compound	space group	system	theory	result
AlAu3In3As7	R3m, no. 160	on the lattice of In3Ga3AlAs7	BEEF-vdW	calculated VBM–CBM gap 0.00 eV
antiperovskite RhFe3N	-	-	r2SCAN	mean atomic volume 11.3 Å³ per atom
Pt2YB2	C2/c, no. 15	-	r2SCAN	bulk modulus 184 GPa
Al2VTi	P4/mmm, no. 123	-	r2SCAN	unscreened plasma frequency 3.27 eV; Fermi-surface rms average of vF 3.67 ×10⁵ m/s; ρλ 18.7 ×10⁻¹⁶ Ω m²; minimum plasma frequency 2.92 eV; ωp,max 3.88 eV; resistivity scaling figure of merit ρλ for the best axis 16.3 ×10⁻¹⁶ Ω m²
PtCa2O4	Cmmm, no. 65	p-type transport	HSE06 + spin-orbit coupling	Seebeck coefficient S at T = 900 K and doping concentration 1e+18 cm⁻³ 767 μV/K; Seebeck coefficient S at T = 900 K and doping concentration 1e+19 cm⁻³ 569 μV/K; Seebeck coefficient S at T = 900 K and doping concentration 1e+20 cm⁻³ 371 μV/K; Seebeck coefficient S at T = 900 K and doping concentration 1e+21 cm⁻³ 181 μV/K
Sc6Ni2RuIr3	C2/m	-	HSE06	calculated VBM–CBM gap 0.00 eV
SrGeWO6	P312, no. 149	at 300 K	r2SCAN	grain-interior phonon thermal conductivity parallel to a at 100 nm grain size 3.5 W/m-K; grain-interior phonon thermal conductivity parallel to b at 100 nm grain size 3.5 W/m-K; intragranular κ_lat along the c axis (grain size 100 nm) 2.1 W/m-K
NaBaLaWO6	Pc	-	HSE06	calculated VBM–CBM gap 4.82 eV